We ran PBEsol on zinc-blende scandium(III) nitride and found that its conventional cell volume (8 atoms) is 113.9 Å³ and its volume per atom is 14.24 Å³.
When orthorhombic Sb4Se3Te3 (No. 31) is calculated with PBE+D3(BJ), the unit cell volume is 576.7 Å³, the number of formula units Z is 2 and the volume per atom is 28.83 Å³.